Calculated properties

With r²SCAN, we obtain for monoclinic MoRu6 (space group C2/m) (biaxially strained by -2.4% in the (001) plane, cell otherwise fixed) a calculated electronic band gap of 0.00 eV.